DFT results

K₄SnTe₄ [#114] by PBE → cell volume V (18 atoms) 797.8 Å³, volume per atom 44.32 Å³
Li2MgBr4 [Cmmm] by PBE0 → cell volume V 333.3 Å³, number of atoms in the cell 14